Q: What does r²SCAN give for hexagonal Al$_{6}$Ba$_{2}$Sr$_{3}$ (#187)?
A: The distance to the convex hull is 17 meV atom⁻¹, the cohesive energy is 3.08 eV atom⁻¹, the total density of states (TDOS) at E$_{F}$ is 0.65 per eV per atom, the unrenormalised electronic heat capacity coefficient is 16.8 mJ/(mol K²) and the mass density is 3.48 g/cm3.

Task: estimate the r²SCAN result for Pt3Cu6Au (P21/m).
Answer: distance to the convex hull 12 meV atom⁻¹, cohesive energy 4.52 eV atom⁻¹, total density of states (TDOS) at E$_{F}$ 0.34 per eV per atom, unrenormalised electronic heat capacity coefficient 7.9 mJ/(mol K²), mass density 14.52 g/cm3 and E$_{form}$ (SOC) -0.134 eV atom⁻¹

Task: estimate the r²SCAN result for monoclinic CdLiNp$_{2}$O$_{8}$ (#12).
Answer: distance to the convex hull 51 meV atom⁻¹, cohesive energy 5.34 eV atom⁻¹, total density of states (TDOS) at E$_{F}$ 0.57 per eV per atom, unrenormalised electronic heat capacity coefficient 16.2 mJ/(mol K²), mass density 7.49 g/cm3 and E$_{form}$ (SOC) -2.542 eV atom⁻¹

Task: estimate the r²SCAN result for Ti6Ru5Ir (Immm).
Answer: distance to the convex hull 0.0 meV atom⁻¹, cohesive energy 6.42 eV atom⁻¹, total density of states (TDOS) at E$_{F}$ 0.24 per eV per atom, unrenormalised electronic heat capacity coefficient 6.8 mJ/(mol K²), mass density 9.43 g/cm3 and E$_{form}$ (SOC) -0.864 eV atom⁻¹

Q: What does r²SCAN give for LaAuGa (Imm2)?
A: The distance to the convex hull is 0.0 meV atom⁻¹, the cohesive energy is 4.30 eV atom⁻¹, the total density of states (TDOS) at E$_{F}$ is 0.42 per eV per atom, the unrenormalised electronic heat capacity coefficient is 2.94 mJ/(mol K²), the mass density is 9.67 g/cm3 and the E$_{form}$ (SOC) is -0.928 eV atom⁻¹.

Task: estimate the r²SCAN result for hexagonal Ga$_{2}$MnZr$_{6}$ (#189).
Answer: distance to the convex hull 57 meV atom⁻¹, cohesive energy 5.11 eV atom⁻¹, total density of states (TDOS) at E$_{F}$ 1.04 per eV per atom, unrenormalised electronic heat capacity coefficient 22.05 mJ/(mol K²) and mass density 6.76 g/cm3

Q: What does r²SCAN give for tetragonal Al$_{2}$GeSc (#123)?
A: The distance to the convex hull is 79 meV atom⁻¹, the cohesive energy is 4.18 eV atom⁻¹, the total density of states (TDOS) at E$_{F}$ is 0.35 per eV per atom, the unrenormalised electronic heat capacity coefficient is 3.32 mJ/(mol K²) and the mass density is 4.13 g/cm3.

Q: What does r²SCAN+U give for hexagonal InO$_{9}$W$_{3}$ (#183)?
A: The distance to the convex hull is 49 meV atom⁻¹, the total density of states (TDOS) at E$_{F}$ is 0.10 per eV per atom, the unrenormalised electronic heat capacity coefficient is 3.1 mJ/(mol K²) and the mass density is 7.44 g/cm3.

Task: estimate the r²SCAN+U result for Ba4Nb3VO12 (Im-3m).
Answer: distance to the convex hull 15 meV atom⁻¹, total density of states (TDOS) at E$_{F}$ 0.15 per eV per atom, unrenormalised electronic heat capacity coefficient 7.2 mJ/(mol K²) and mass density 6.50 g/cm3

Task: estimate the r²SCAN result for Ba3SrGa2 (Pmc21).
Answer: distance to the convex hull 41 meV atom⁻¹, cohesive energy 2.57 eV atom⁻¹, total density of states (TDOS) at E$_{F}$ 0.97 per eV per atom, unrenormalised electronic heat capacity coefficient 13.74 mJ/(mol K²) and mass density 4.47 g/cm3

Q: What does r²SCAN give for orthorhombic GeNiP (#31)?
A: The distance to the convex hull is 60 meV atom⁻¹, the cohesive energy is 4.24 eV atom⁻¹, the total density of states (TDOS) at E$_{F}$ is 0.15 per eV per atom, the unrenormalised electronic heat capacity coefficient is 1.11 mJ/(mol K²) and the mass density is 6.23 g/cm3.

Task: estimate the r²SCAN result for tetragonal BiMg$_{5}$Rh$_{4}$ (#123).
Answer: distance to the convex hull 61 meV atom⁻¹, cohesive energy 3.65 eV atom⁻¹, total density of states (TDOS) at E$_{F}$ 0.39 per eV per atom, unrenormalised electronic heat capacity coefficient 9.2 mJ/(mol K²), mass density 7.29 g/cm3 and E$_{form}$ (SOC) -0.385 eV atom⁻¹

Q: What does r²SCAN give for tetragonal NiPdSi$_{2}$Sr (#119)?
A: The distance to the convex hull is 53 meV atom⁻¹, the cohesive energy is 4.61 eV atom⁻¹, the total density of states (TDOS) at E$_{F}$ is 0.57 per eV per atom, the unrenormalised electronic heat capacity coefficient is 6.70 mJ/(mol K²) and the mass density is 5.84 g/cm3.

Task: estimate the r²SCAN result for MnCoB (Pmma).
Answer: distance to the convex hull 0.0 meV atom⁻¹, cohesive energy 5.09 eV atom⁻¹, total density of states (TDOS) at E$_{F}$ 0.34 per eV per atom, unrenormalised electronic heat capacity coefficient 2.37 mJ/(mol K²) and mass density 7.45 g/cm3

Task: estimate the r²SCAN result for Sc3RhO (I4/mcm).
Answer: distance to the convex hull 26 meV atom⁻¹, cohesive energy 5.78 eV atom⁻¹, total density of states (TDOS) at E$_{F}$ 0.74 per eV per atom, unrenormalised electronic heat capacity coefficient 8.65 mJ/(mol K²) and mass density 5.24 g/cm3

Q: What does r²SCAN+U+rVV10 give for tetragonal Br$_{4}$I$_{2}$MnRb$_{2}$ (#139)?
A: The distance to the convex hull is 119 meV atom⁻¹, the total density of states (TDOS) at E$_{F}$ is 0.32 per eV per atom, the unrenormalised electronic heat capacity coefficient is 6.84 mJ/(mol K²), the mass density is 4.44 g/cm3 and the E$_{form}$ (SOC) is -1.212 eV atom⁻¹.